Computed values

When Sr6Ge2NF [Fm-3m] is calculated with r²SCAN+rVV10 shifted to the HSE06 gap, the optical absorption coefficient for vertical transitions at a wavelength of 589 nm is 30 per μm and the photovoltaic efficiency limit of a 0.5 μm film from direct optical transitions is 8.3 %. We ran r²SCAN shifted to the HSE06 gap on Bi2Pd2O7 [Fd-3m] and found that its optical absorption coefficient for vertical transitions at a wavelength of 589 nm is 3.6 per μm and its photovoltaic efficiency limit of a 0.5 μm film from direct optical transitions is 24.2 %. When Cs2TlIrBr6 [Fm-3m] is calculated with r²SCAN shifted to the HSE06 gap + spin-orbit coupling, the optical absorption coefficient for vertical transitions at a wavelength of 589 nm is 0.00 per μm and the photovoltaic efficiency limit of a 0.5 μm film from direct optical transitions is 8.5 %. When Sr2ZnBiN [P2_1/m] is calculated with r²SCAN+rVV10 shifted to the HSE06 gap, the optical absorption coefficient for vertical transitions at a wavelength of 589 nm is 10 per μm and the photovoltaic efficiency limit of a 0.5 μm film from direct optical transitions is 20.4 %. We ran r²SCAN shifted to the HSE06 gap on Ca6Sn2NH [Fm-3m] and found that its optical absorption coefficient for vertical transitions at a wavelength of 589 nm is 30 per μm and its photovoltaic efficiency limit of a 0.5 μm film from direct optical transitions is 31.3 %. When KNbBr6 [F-43m] is calculated with r²SCAN+rVV10 shifted to the HSE06 gap, the optical absorption coefficient for vertical transitions at a wavelength of 589 nm is 0.00 per μm and the photovoltaic efficiency limit of a 0.5 μm film from direct optical transitions is 16.2 %.